Computed values

formula & symmetry & method & ε″ (interband, 3 eV) & ε″ (interband, 5 eV) \\
\hline
cubic Ni$_{2}$P & Fm$\bar{3}$m & r²SCAN & 9.1 & 5.6 \\
orthorhombic Y$_{3}$PdPt$_{2}$InSn$_{2}$ & Amm2 & r²SCAN & 16 & 7.9 \\
monoclinic BaAg$_{9}$Zn$_{3}$ & C2/m & r²SCAN & 3.7 & 4.7 \\
orthorhombic Zr$_{5}$Al & Cmmm & r²SCAN & 16 & 7.0 \\